Simulation summary

When TaNi6Ga (P-6m2) is calculated with SCAN+rVV10, the volume of the conventional unit cell is 90.52 Å³, the number of atoms in the cell is 8 and the volume per atom is 11.31 Å³.

We ran PET-OMAD-S (machine-learned potential) on HfZr3Si3Ge (Pm) and found that its volume of the conventional unit cell is 139.2 Å³ and its number of atoms in the cell is 8.